Q: What does r2SCAN give for GaNi₄Ca₂Ge₃ (#115)?
A: The intensity reflection coefficient at 450 nm is 46 %, the intensity reflection coefficient at 550 nm is 58 %, the intensity reflection coefficient at 633 nm is 64 % and the intensity reflection coefficient at 650 nm is 63 %.

Task: estimate the r2SCAN result for Ba5MgIn4 (P4/mmm).
Answer: intensity reflection coefficient at 450 nm 57 %, intensity reflection coefficient at 550 nm 64 %, intensity reflection coefficient at 633 nm 63 % and intensity reflection coefficient at 650 nm 63 %

Task: estimate the r2SCAN result for LaGaGe2 (P-3m1).
Answer: intensity reflection coefficient at 450 nm 52 %, intensity reflection coefficient at 550 nm 46 %, intensity reflection coefficient at 633 nm 52 % and intensity reflection coefficient at 650 nm 53 %

Q: What does r2SCAN give for Sc6CuIn2 (P-62m)?
A: The intensity reflection coefficient at 450 nm is 43 %, the intensity reflection coefficient at 550 nm is 44 %, the intensity reflection coefficient at 633 nm is 52 % and the intensity reflection coefficient at 650 nm is 53 %.